tetragonal Ir8Nb [#139] by PBEsol+DMFT -> largest lasting moment of a d shell in the paramagnet 0.037 μB, largest instantaneous moment of a d shell 1.689 μB, mass enhancement of the quasiparticles 1.003
orthorhombic CTiZr [#59] by PBEsol+DMFT -> largest lasting moment of a d shell in the paramagnet 0.082 μB, largest instantaneous moment of a d shell 1.532 μB, mass enhancement of the quasiparticles 1.036
trigonal CTaTe2V [#156] by PBEsol+DMFT -> largest lasting moment of a d shell in the paramagnet 0.148 μB, largest instantaneous moment of a d shell 1.826 μB, mass enhancement of the quasiparticles 1.159
tetragonal Ni4S [#114] by PBEsol+DMFT -> largest lasting moment of a d shell in the paramagnet 0.127 μB, largest instantaneous moment of a d shell 0.989 μB, mass enhancement of the quasiparticles 1.619
monoclinic Ag3IrNiPt2 [#8] by PBEsol+DMFT -> largest lasting moment of a d shell in the paramagnet 0.707 μB, largest instantaneous moment of a d shell 1.043 μB
monoclinic FeGaMn4 [#12] by PBEsol+DMFT -> largest lasting moment of a d shell in the paramagnet 1.518 μB, largest instantaneous moment of a d shell 2.487 μB, mass enhancement of the quasiparticles 2.863
tetragonal Co6GeV [#123], biaxial ε∥ = -1.5%, (001) plane by PBEsol+DMFT -> largest lasting moment of a d shell in the paramagnet 0.717 μB, largest instantaneous moment of a d shell 1.845 μB, mass enhancement of the quasiparticles 1.716
hexagonal MoTe2 [#187] by PBEsol+DMFT -> largest lasting moment of a d shell in the paramagnet 0.041 μB, largest instantaneous moment of a d shell 1.786 μB
tetragonal Fe4Ni5 [#139] by PBEsol+DMFT -> largest lasting moment of a d shell in the paramagnet 2.286 μB, largest instantaneous moment of a d shell 2.618 μB
cubic GaMo6Ni [#200] by PBEsol+DMFT -> largest lasting moment of a d shell in the paramagnet 0.101 μB, largest instantaneous moment of a d shell 1.762 μB, mass enhancement of the quasiparticles 1.179
tetragonal CoGe2Ir(110) surface [#123], 8.2 Å slab by PBEsol+DMFT -> largest lasting moment of a d shell in the paramagnet 0.341 μB, largest instantaneous moment of a d shell 1.429 μB, mass enhancement of the quasiparticles 1.307
orthorhombic Al3Ru2Zn [#65], keeping the Ru2AuAl3 lattice by PBEsol+DMFT -> largest lasting moment of a d shell in the paramagnet 0.089 μB, largest instantaneous moment of a d shell 1.375 μB, mass enhancement of the quasiparticles 1.110
tetragonal NbS [#109] by PBEsol+DMFT -> largest lasting moment of a d shell in the paramagnet 0.083 μB, largest instantaneous moment of a d shell 1.708 μB, mass enhancement of the quasiparticles 1.108
hexagonal GeIrPd [#186] by PBEsol+DMFT -> largest lasting moment of a d shell in the paramagnet 0.029 μB, largest instantaneous moment of a d shell 0.759 μB, mass enhancement of the quasiparticles 1.013
Ni5Ag4 [I4/mmm] by PBEsol+DMFT -> largest lasting moment of a d shell in the paramagnet 0.423 μB, largest instantaneous moment of a d shell 1.019 μB, mass enhancement of the quasiparticles 2.929
tetragonal N3V4 [#139], titanium-for-vanadium substitution (Ti_V) (5-fold site), substituted fraction x = 1/20 by PBEsol+DMFT -> largest lasting moment of a d shell in the paramagnet 0.368 μB, largest instantaneous moment of a d shell 1.819 μB
trigonal BiF9Fe2 [#150], keeping the BiCo2F9 lattice by PBEsol+DMFT -> largest lasting moment of a d shell in the paramagnet 4.803 μB, largest instantaneous moment of a d shell 4.821 μB
CoNi3Ge2 [P4mm] by PBEsol+DMFT -> largest lasting moment of a d shell in the paramagnet 0.311 μB, largest instantaneous moment of a d shell 1.419 μB, mass enhancement of the quasiparticles 1.472
tetragonal BiNiPt6 [#123] by PBEsol+DMFT -> largest lasting moment of a d shell in the paramagnet 0.777 μB, largest instantaneous moment of a d shell 1.037 μB
HfTiVSe6 [Cm], -3% uniaxial strain along [010] by PBEsol+DMFT -> largest lasting moment of a d shell in the paramagnet 1.089 μB, largest instantaneous moment of a d shell 2.025 μB, mass enhancement of the quasiparticles 1.822
hexagonal MoP2 [#191] by PBEsol+DMFT -> largest lasting moment of a d shell in the paramagnet 0.183 μB, largest instantaneous moment of a d shell 1.758 μB, mass enhancement of the quasiparticles 1.129
Zr2RuPt3Si4 [P-4m2], at 5 GPa by PBEsol+DMFT -> largest lasting moment of a d shell in the paramagnet 0.031 μB, largest instantaneous moment of a d shell 1.408 μB, mass enhancement of the quasiparticles 1.011
TiFe2Ga [Fm-3m] by PBEsol+DMFT -> largest lasting moment of a d shell in the paramagnet 0.611 μB, largest instantaneous moment of a d shell 1.856 μB, mass enhancement of the quasiparticles 1.731
tetragonal CoInPt6 [#123], biaxial ε∥ = +0.5%, (001) plane by PBEsol+DMFT (remark: not the ground state) -> largest lasting moment of a d shell in the paramagnet 1.663 μB, largest instantaneous moment of a d shell 1.913 μB
chalcopyrite GeP2Zn [#122], nickel-for-zinc substitution (NiZn), substituted fraction x = 1/8 by PBEsol+DMFT -> largest lasting moment of a d shell in the paramagnet 0.269 μB, largest instantaneous moment of a d shell 0.936 μB
La2PdCuO6 [R-3], +1% biaxial strain in the (0001) plane by PBEsol+DMFT -> largest lasting moment of a d shell in the paramagnet 0.813 μB, largest instantaneous moment of a d shell 1.118 μB
monoclinic OPrSe2V [#12], biaxially strained by -1.5% in the (001) plane, cell otherwise fixed by PBEsol+DMFT -> largest lasting moment of a d shell in the paramagnet 2.113 μB, largest instantaneous moment of a d shell 2.506 μB
cubic CuIr [#221] by PBEsol+DMFT -> largest lasting moment of a d shell in the paramagnet 0.037 μB, largest instantaneous moment of a d shell 0.484 μB, mass enhancement of the quasiparticles 1.011
trigonal C8Si5V3 [#156] by PBEsol+DMFT -> largest lasting moment of a d shell in the paramagnet 0.310 μB, largest instantaneous moment of a d shell 1.717 μB, mass enhancement of the quasiparticles 1.244
NaMnAs [P4/nmm], at 4.5 GPa by PBEsol+DMFT -> largest lasting moment of a d shell in the paramagnet 2.163 μB, largest instantaneous moment of a d shell 2.759 μB
cubic LiLuNiSi [#216] by PBEsol+DMFT -> largest lasting moment of a d shell in the paramagnet 0.025 μB, largest instantaneous moment of a d shell 0.998 μB
cubic AlCoNbPt [#216] by PBEsol+DMFT -> largest lasting moment of a d shell in the paramagnet 1.104 μB, largest instantaneous moment of a d shell 1.717 μB, mass enhancement of the quasiparticles 2.576